Calculated properties

r2SCAN+rVV10 run on Ba₄SbAsO (space group I4mm) finished: lattice vibrational entropy at 50 K = 67.9 J/(mol K), lattice vibrational entropy at 100 K = 151.2 J/(mol K), lattice vibrational entropy at 200 K = 256.9 J/(mol K), lattice vibrational entropy at 298 K = 322.7 J/(mol K), lattice vibrational entropy at 600 K = 442.4 J/(mol K), lattice vibrational entropy at 1000 K = 531.3 J/(mol K)
r2SCAN run on Au₂PdO₄ (space group P4/ncc) finished: lattice vibrational entropy at 50 K = 12.6 J/(mol K), lattice vibrational entropy at 100 K = 43.4 J/(mol K), lattice vibrational entropy at 200 K = 102.9 J/(mol K), lattice vibrational entropy at 298 K = 151.9 J/(mol K), lattice vibrational entropy at 600 K = 256.9 J/(mol K), lattice vibrational entropy at 1000 K = 342.3 J/(mol K)
r2SCAN+rVV10 run on Nd₂TeS₂ (space group P3̄m1) finished: lattice vibrational entropy at 50 K = 27.0 J/(mol K), lattice vibrational entropy at 100 K = 71.5 J/(mol K), lattice vibrational entropy at 200 K = 139.5 J/(mol K), lattice vibrational entropy at 298 K = 185.0 J/(mol K), lattice vibrational entropy at 600 K = 269.5 J/(mol K), lattice vibrational entropy at 1000 K = 332.5 J/(mol K)
r2SCAN+rVV10 run on GaGeSb (space group P3̄m1) finished: lattice vibrational entropy at 50 K = 16.8 J/(mol K), lattice vibrational entropy at 100 K = 42.0 J/(mol K), lattice vibrational entropy at 200 K = 82.8 J/(mol K), lattice vibrational entropy at 298 K = 110.1 J/(mol K), lattice vibrational entropy at 600 K = 160.8 J/(mol K), lattice vibrational entropy at 1000 K = 198.6 J/(mol K)
r2SCAN+rVV10 run on TiAg₄Te₄ (space group I4̄2m) finished: lattice vibrational entropy at 50 K = 91.8 J/(mol K), lattice vibrational entropy at 100 K = 192.6 J/(mol K), lattice vibrational entropy at 200 K = 327.6 J/(mol K), lattice vibrational entropy at 298 K = 413.1 J/(mol K), lattice vibrational entropy at 600 K = 567.0 J/(mol K), lattice vibrational entropy at 1000 K = 681.3 J/(mol K)
r2SCAN run on Ca₃TeO₆ (space group P2₁/c) finished: lattice vibrational entropy at 50 K = 10 J/(mol K), lattice vibrational entropy at 100 K = 44 J/(mol K), lattice vibrational entropy at 200 K = 124 J/(mol K), lattice vibrational entropy at 298 K = 194 J/(mol K), lattice vibrational entropy at 600 K = 345 J/(mol K), lattice vibrational entropy at 1000 K = 466 J/(mol K)
r2SCAN run on SnZrO₄ (space group I4̄m2) finished: lattice vibrational entropy at 50 K = 6.0 J/(mol K), lattice vibrational entropy at 100 K = 25.2 J/(mol K), lattice vibrational entropy at 200 K = 70.8 J/(mol K), lattice vibrational entropy at 298 K = 111.0 J/(mol K), lattice vibrational entropy at 600 K = 200.4 J/(mol K), lattice vibrational entropy at 1000 K = 273.0 J/(mol K)
r2SCAN+U run on NaMnSi2O6 (space group C2/c) finished: lattice vibrational entropy at 50 K = 5 J/(mol K), lattice vibrational entropy at 100 K = 28 J/(mol K), lattice vibrational entropy at 200 K = 91 J/(mol K), lattice vibrational entropy at 298 K = 150 J/(mol K), lattice vibrational entropy at 600 K = 286 J/(mol K), lattice vibrational entropy at 1000 K = 403 J/(mol K)
r2SCAN run on AlTb (space group Pbcm) finished: lattice vibrational entropy at 50 K = 9.2 J/(mol K), lattice vibrational entropy at 100 K = 26.4 J/(mol K), lattice vibrational entropy at 200 K = 53.2 J/(mol K), lattice vibrational entropy at 298 K = 71.4 J/(mol K), lattice vibrational entropy at 600 K = 105.0 J/(mol K), lattice vibrational entropy at 1000 K = 130.2 J/(mol K)
r2SCAN run on RuSrF₆ (space group P1̄) finished: lattice vibrational entropy at 50 K = 20.0 J/(mol K), lattice vibrational entropy at 100 K = 64.8 J/(mol K), lattice vibrational entropy at 200 K = 145.6 J/(mol K), lattice vibrational entropy at 298 K = 208.0 J/(mol K), lattice vibrational entropy at 600 K = 333.6 J/(mol K), lattice vibrational entropy at 1000 K = 432.0 J/(mol K)
r2SCAN run on AuAl (space group Pnma) finished: lattice vibrational entropy at 50 K = 12.4 J/(mol K), lattice vibrational entropy at 100 K = 29.6 J/(mol K), lattice vibrational entropy at 200 K = 56.2 J/(mol K), lattice vibrational entropy at 298 K = 74.2 J/(mol K), lattice vibrational entropy at 600 K = 107.8 J/(mol K), lattice vibrational entropy at 1000 K = 133.0 J/(mol K)
r2SCAN run on SrN (space group C2/m) finished: lattice vibrational entropy at 50 K = 5.2 J/(mol K), lattice vibrational entropy at 100 K = 17.8 J/(mol K), lattice vibrational entropy at 200 K = 40.6 J/(mol K), lattice vibrational entropy at 298 K = 57.0 J/(mol K), lattice vibrational entropy at 600 K = 89.0 J/(mol K), lattice vibrational entropy at 1000 K = 113.6 J/(mol K)
r2SCAN+U run on Mn₂MgO₄ (space group I4₁/a) finished: lattice vibrational entropy at 50 K = 3.5 J/(mol K), lattice vibrational entropy at 100 K = 18.9 J/(mol K), lattice vibrational entropy at 200 K = 66.5 J/(mol K), lattice vibrational entropy at 298 K = 112.7 J/(mol K), lattice vibrational entropy at 600 K = 216.3 J/(mol K), lattice vibrational entropy at 1000 K = 301.7 J/(mol K)
r2SCAN run on B2 PdSc finished: lattice vibrational entropy at 50 K = 12.6 J/(mol K), lattice vibrational entropy at 100 K = 32.6 J/(mol K), lattice vibrational entropy at 200 K = 61.6 J/(mol K), lattice vibrational entropy at 298 K = 80.2 J/(mol K), lattice vibrational entropy at 600 K = 114.4 J/(mol K), lattice vibrational entropy at 1000 K = 139.6 J/(mol K)